| Compound | Symmetry | System | Theory | Remark | Result |
|---|---|---|---|---|---|
| 6H-zinc sulphide | - | fluorine substitutional on sulfur (F$_{\mathrm{S}}$), site 2b at 1/3 2/3 0.29 | r2SCAN with HSE06 band edges | - | (+/−) CTL above the VBM 2.53 eV; (+/−) CTL below the CBM 0.86 eV |
| LiGeSe$_2$ | P$\bar{1}$ | antimony substitutional on selenium (Sb$_{\mathrm{Se}}$), site 2i at 0.29 0.78 0.4 | HSE | further charges may be stable | (0/−) CTL above the VBM 1.10 eV; (0/−) CTL below the CBM 0.96 eV |
| HgZnS$_2$ | P$\bar{4}$m2 | antisite sulfur on the zinc sublattice (S$_{\mathrm{Zn}}$) | r2SCAN with HSE06 band edges | - | (−/2−) CTL above the VBM 1.45 eV; (−/2−) CTL below the CBM 0.09 eV |
| ScI3 | R-3 | Al on Sc's site | r2SCAN+rVV10 with HSE06 band edges | - | (+/0) CTL above the VBM 0.16 eV; (+/0) CTL below the CBM 2.88 eV; (0/−) CTL above the VBM 2.67 eV; (0/−) CTL below the CBM 0.37 eV |
| C$_{18}$H$_6$F$_6$N$_2$O$_4$ | P2$_1$/c | nitrogen vacancy (V$_{\mathrm{N}}$) | r2SCAN+rVV10 with HSE06 band edges | - | (+/0) CTL above the VBM 0.26 eV; (+/0) CTL below the CBM 3.13 eV; (0/−) CTL above the VBM 2.56 eV; (0/−) CTL below the CBM 0.83 eV |
| aluminum tetraoxycarbide | Cmc2$_1$ | aluminum vacancy (V$_{\mathrm{Al}}$), site 8b at 0.23 0.34 0.79 | HSE | further charges may be stable | (3+/2+) CTL above the VBM 0.62 eV; (3+/2+) CTL below the CBM 4.56 eV; (2+/+) CTL above the VBM 1.27 eV; (2+/+) CTL below the CBM 3.92 eV; (+/2−) CTL above the VBM 2.38 eV; (+/2−) CTL below the CBM 2.80 eV |
| C$_{14}$H$_{14}$N$_{12}$O$_6$Zn | P$\bar{1}$ | sulfur substitutional on oxygen (S$_{\mathrm{O}}$), site 2i at 0.06 0.77 0.06 | r2SCAN+rVV10 with HSE06 band edges | - | (+/0) CTL above the VBM 0.52 eV; (+/0) CTL below the CBM 3.62 eV |
| orthorhombic perovskite bismuth indate | Pna2$_1$ | antisite indium on the bismuth sublattice (In$_{\mathrm{Bi}}$) | HSE | further charges may be stable | (0/2−) CTL above the VBM 3.12 eV; (0/2−) CTL below the CBM 1.05 eV |
| a-In$_{40}$O$_{60}$ | - | palladium substitutional on indium (Pd$_{\mathrm{In}}$), mean over sites | r²SCAN | the same calculation in HSE06 failed its lab check; a learned potential made the glass; only 2 of 6 sites gave a value | (2−/3−) CTL above the VBM 2.40 eV |
| LiGeBO$_4$ | I$\bar{4}$ | oxygen vacancy (V$_{\mathrm{O}}$) | HSE | further charges may be stable | (2+/+) CTL above the VBM 2.74 eV; (2+/+) CTL below the CBM 4.05 eV; (+/0) CTL above the VBM 2.86 eV; (+/0) CTL below the CBM 3.93 eV |
| monoclinic gallium(III) oxide | - | nitrogen-carbon pair (N$_{\mathrm{O}}$–C$_{\mathrm{O}}$) | r²SCAN | C_O–N_O(+4) may not be converged; the host may rearrange around C_O–N_O(+4) | (4+/3+) CTL above the VBM -0.40 eV |
| monoclinic ZrO2 | P21/c | B on Zr's site | r2SCAN with HSE06 band edges | - | (0/−) CTL above the VBM 1.04 eV; (0/−) CTL below the CBM 4.16 eV |
| cristobalite-like germanium diselenide | I$\bar{4}$2d | hydrogen in an interstitial position (H$_{\mathrm{i}}$) | r2SCAN+rVV10 with HSE06 band edges | - | (+/−) CTL above the VBM 1.43 eV; (+/−) CTL below the CBM 0.94 eV |
| a-Al$_{25}$Hf$_{12.5}$O$_{62.5}$ | - | holes trapped by the film itself, mean over sites | r²SCAN | the same calculation in HSE06 failed its lab check; a learned potential made the glass | (2+/+) CTL above the VBM -0.22 eV; (+/0) CTL above the VBM 0.14 eV; (2+/0) CTL above the VBM -0.04 eV |
| CdSbP | C2 | O on P's site | HSE | - | (+/0) CTL above the VBM 0.71 eV; (+/0) CTL below the CBM 0.00 eV |
| spinel ZnGa2O4 | Fd-3m | Zn vacancy | HSE | further charges may be stable | (4+/3+) CTL above the VBM 0.79 eV; (4+/3+) CTL below the CBM 3.61 eV; (3+/2+) CTL above the VBM 0.82 eV; (3+/2+) CTL below the CBM 3.58 eV; (2+/−) CTL above the VBM 1.40 eV; (2+/−) CTL below the CBM 3.00 eV |